First-principles data

* SrPb2UO8 [Cmmm]: r²SCAN hole mass (along b) 0.45 m_e, hole mass (along c) 8.4 m_e, hole mass (along a) 14 m_e
* CaNi3ZnAl [P2/m]: BEEF-vdW formation energy -0.36 eV per atom
* K2Tb2ZrS6 [C2/m]: r2SCAN+rVV10 shifted to the HSE06 gap (remark: 4f levels left out) onset of direct absorption at 1 per μm 3.44 eV, calculated onset above band gap 0.67 eV, onset of direct absorption at 10 per μm 3.56 eV, direct absorption at 589 nm 0.00 per μm, efficiency of an ideal solar cell 0.5 μm thick by direct absorption 1.4 %
* MoSi2C3 [P3m1]: HSE06 density of states within about 0.2 eV of the Fermi level 0.163 states/eV per atom, shear modulus (Hill average) 142.3 GPa, Young's modulus (Hill average) 355.1 GPa, elastic constant C11 465.9 GPa, elastic constant C12 137.7 GPa, elastic constant C13 100.8 GPa
* RbTlGa2Cl8 [R-3]: r2SCAN+rVV10 field gradient Vzz (Ga) -0.89 ×10²¹ V/m², field gradient's asymmetry (Ga) 0.00, quadrupole coupling size (Ga) 3.69 MHz, highest NQR line (Ga) 1.85 MHz
* α-quartz SiO2 [P3221], C_O-Li_i complex: HSE06 (remark: C_O–Li_i(+1) is lower with its parts further apart) net spin moment (charge +1) 2 μB
* GaAs0.25Sb0.75/In0.1875Al0.25Ga0.5625As0.3125Sb0.6875 on InP(001): HSE06+SOC electron barrier from the first layer into the second 0.0887 eV, hole barrier from the first layer into the second 0.0904 eV, calculated first layer's gap 0.634 eV, calculated second layer's gap 0.813 eV
* Cu3Mn(SeO3)4 [P-1]: r2SCAN+U electron mass (along c) 1.5 m_e, electron mass (at 17° from [110]) 7.5 m_e, electron mass (at 10° from [1−10]) 18 m_e